DFT-LDA gives NbWSe4 (P-6m2) a unit cell volume (Z = 1) of 121.9 Å³ and a volume per atom of 20.32 Å³.
r2SCAN+rVV10 gives β-Li3PO4 a unit cell volume of 151.5 Å³, a number of atoms in the cell of 16 and a volume per atom of 9.470 Å³.
SevenNet-0 (machine-learned potential) predicts that ordered Hf0.5Zr0.25Ti0.25N (C2/m) has a unit cell volume of 182.3 Å³ and a number of atoms in the cell of 16.
r²SCAN gives Ta2WMn (P4/mmm) a unit cell volume (4 atoms) of 62.49 Å³.
GGA-PBEsol predicts that thortveitite-type Sc2Ge2O7 (C2/m) has a unit cell volume (Z = 2) of 273.9 Å³.
Stillinger-Weber (force field) predicts that Zn2SSe (P63mc) has a unit cell volume of 171.4 Å³ and a number of atoms in the cell of 8.
GGA-PBEsol gives cubic perovskite BaSiO3 a unit cell volume of 54.37 Å³ and a number of atoms in the cell of 5.
HSE predicts that BaPtCdSn2 (Imm2) has a unit cell volume (Z = 2) of 267.9 Å³.
r²SCAN predicts that Au3Ga2 (P-3m1) has a unit cell volume of 93.85 Å³ and a number of atoms in the cell of 5.
r²SCAN gives MgNiPdSb (P4/nmm) a unit cell volume (8 atoms) of 125.8 Å³ and a volume per atom of 15.72 Å³.
r²SCAN predicts that K2ZnSiTe4 (I-42m) has a unit cell volume of 514.3 Å³ and a number of atoms in the cell of 16.
HSE predicts that KLi2P (Fm-3m) has a unit cell volume of 291.9 Å³ and a number of atoms in the cell of 16.
r²SCAN predicts that ZnSO4 (Pnma) has a unit cell volume of 274.1 Å³, a number of formula units Z of 4 and a volume per atom of 11.42 Å³.
HSE predicts that Ca2TaMoO6 (P21/m) has a unit cell volume of 243.0 Å³, a number of formula units Z of 2 and a volume per atom of 12.15 Å³.
MACE-MPA-0 (machine-learned potential) gives AlB2N2P (P3m1) a unit cell volume (6 atoms) of 57.86 Å³.
PET-OMAD-S+D3(BJ) (machine-learned potential) gives I-Cu2WS4 (I-42m) a unit cell volume of 269.6 Å³ and a number of atoms in the cell of 14.
r2SCANh predicts that Yb2YF7 (C2/c) has a unit cell volume (40 atoms) of 501.2 Å³.
r²SCAN gives Mn3Co4Si (I4/mmm) a unit cell volume of 178.9 Å³ and a number of formula units Z of 2.
PET-OMat-S (machine-learned potential) predicts that LiAuTe (Cmcm) (remark: doubtful) has a unit cell volume of 296.0 Å³, a number of formula units Z of 4 and a volume per atom of 24.67 Å³.
r²SCAN predicts that AlVMoO7 (Pnma) has a unit cell volume (Z = 4) of 561.2 Å³.
DFT-LDA gives RuCuAl4 (I422) a unit cell volume of 176.4 Å³ and a number of formula units Z of 2.
DFT-LDA gives AsSbSTe2 (C2/m) a unit cell volume of 526.6 Å³, a number of formula units Z of 4 and a volume per atom of 26.33 Å³.
MACE-MPA-0 (machine-learned potential) predicts that Ni2Cu3 (C2/m) has a unit cell volume (Z = 2) of 115.1 Å³.
PET-OMat-S (machine-learned potential) gives CaLaPd2As2 (P-3m1) a unit cell volume (6 atoms) of 133.7 Å³.